DFT results

Mg3ZnTe4 (P-43m, cubic) | HSEsol | net magnetic moment 0.00 μB per formula unit
IrTe2 (P-1, triclinic) | r²SCAN | net magnetic moment 0.00 μB per formula unit
ErTa2N4 (Pnma) | r²SCAN (remark: 4f moments left out) | net magnetic moment 0.00 μB per formula unit
La3LuSe6 (Pnnm, orthorhombic) | r²SCAN | net magnetic moment 0.00 μB per formula unit
Mn2VO4 (Imma, orthorhombic) | r²SCAN+U | net magnetic moment 0.00 μB per formula unit
LuMgBC2 (P4/nmm, tetragonal) | r²SCAN | net magnetic moment 0.00 μB per formula unit
Zr3S2 (P63/mmc, hexagonal) | r²SCAN | net magnetic moment 0.00 μB per formula unit
Mn2Au5 (C2/m) | PBEsol (remark: other calculations of this phase find no net moment) | net magnetic moment 8.32 μB per formula unit
VO (F-43m, cubic) | LDA (remark: not the ground state) | net magnetic moment 1.87 μB per formula unit
V2Al3Zn3 (C222, orthorhombic) | HSE06 (remark: another spin order may be lower) | net magnetic moment 3.05 μB per formula unit
tetragonal GdC2 | BEEF-vdW (remark: in its own antiferromagnetic order) | net magnetic moment 0.00 μB per formula unit
DyMn6Al6 (Imm2) | r²SCAN (remark: 4f moments left out) | net magnetic moment 0.00 μB per formula unit
TaMnPd6 (P4/mmm, tetragonal) | HSE06 | net magnetic moment 4.71 μB per formula unit
Ag3Mn(IO3)6 (P-1, triclinic) | r²SCAN | net magnetic moment 4.00 μB per formula unit
CdNiSnO4 (Imma, orthorhombic) | r²SCAN | net magnetic moment 0.00 μB per formula unit
Sc2RhAgBi2 (P-4m2) | r²SCAN+rVV10 | net magnetic moment 0.00 μB per formula unit